First-principles data

compound & space group & method & remark & top optical phonon [cm-1] \\
\hline
orthorhombic Nd$_{3}$Si$_{2}$O$_{8}$Cl & #62 & r2SCAN & without LO-TO splitting & 1028 \\